Simulation summary

We ran r²SCAN on ordered Mg3.5Cd1.5Tl2 (R3) and found that its calculated energy gap is 0.00 eV.
We ran r²SCAN on Mg2Rh3Al2 (I4/mmm) and found that its crystallographic density Dx is 6.62 g cm⁻³, its decomposition energy ΔEd (compound minus competing phases) is 4 meV/atom, its crystal binding energy relative to isolated atoms is 4.72 eV per atom and its DOS at the Fermi level is 0.13 per eV per atom.
We ran PBEsol on NaScS2 (R-3m) and found that its K0 is 56 GPa.
We ran r2SCAN+U on Cs3NiF6 (C2/m) and found that its crystallographic density Dx is 4.68 g cm⁻³ and its decomposition energy ΔEd (compound minus competing phases) is 9 meV/atom.
We ran PBEsol with the coupling to phonons on LiPbSn2 (P4/mmm) and found that its γ is 6.58 mJ/(mol K²).
When PdPtGe (I-4m2) is calculated with PBEsol, the formation energy is -0.45 eV per atom.
We ran r²SCAN on BAsO3 (Cc) and found that its cell volume per atom is 13.8 Å3/atom.
We ran the learned potential PET-OMat on Dy2SiTe (R-3m) and found that its E(lowest other structure found) − E(crystal) from an ML potential at its own optimized geometries is 2 meV/atom.
When Au2O3 (Fdd2) is calculated with r2SCAN+rVV10, the crystallographic density Dx is 11.32 g cm⁻³, the decomposition energy ΔEd (compound minus competing phases) is -64 meV/atom and the crystal binding energy relative to isolated atoms is 3.41 eV per atom. When it is measured, the density is 11.33 g/cm³.
We ran HSE06 on CdF2·2H2O (C2/m) and found that its calculated minimum vertical gap between the valence and conduction bands is 6.07 eV.
When ordered Mg0.5Zn0.5O (10-10) (R-3m) (5.2 Å thick layer) is calculated with PBEsol, the surface ionisation energy is 4.08 eV.
When Li5Fe3O8 (C2) is calculated with HSE06, the electronic band gap at the HSE06 level is 1.39 eV.
When Ca(O2)2 (C2/m) is calculated with r²SCAN, the K0 is 71 GPa.
We ran PBEsol on LaC6 (P6/mmm) and found that its formation energy is -0.16 eV per atom.
We ran r2SCAN+U on Li2CrF4 (C2/m) and found that its cell volume per atom is 11.2 Å3/atom.
When alpha-quartz SiO2 (P3221) (-3.6% strain along [0001], no Poisson relaxation) is calculated with PBE, the total (electronic + ionic) dielectric constant is 4.6. Measurements on unstrained SiO2 (quartz, P3121) find a static permittivity of 4.5 (at 1.8 GHz).
When Pb3ZrTi2O9 (Cmmm) is calculated with PBEsol, the calculated energy gap is 2.02 eV.
We ran HSEsol on BaY2Se4 (Pm) and found that its cell volume per atom is 32.0 Å3/atom.
When Ge2SeTe (Cm) is calculated with r²SCAN (remark: doubtful), the effective mass of electrons is 0.21 m_e.
We ran r²SCAN on ScTi2O3 (P-62m) and found that its formation energy is -2.82 eV per atom.
We ran r2SCAN+U on Co4O(PO4)2Cl (Pmn21) and found that its cell volume per atom is 13.5 Å3/atom.
When Fr2HfCl6 (I4/mmm) is calculated with HSEsol, the calculated minimum vertical gap between the valence and conduction bands is 5.67 eV, the crystallographic density Dx is 3.35 g cm⁻³ and the decomposition energy ΔEd (compound minus competing phases) is 73 meV/atom.
When BaLu2PtO5 (P4/mbm) is calculated with r²SCAN, the high-frequency dielectric constant ε∞ (r2SCAN) is 5.16.
We ran PBE on Fe2RhSn (F-43m) and found that its formation energy is -0.09 eV per atom.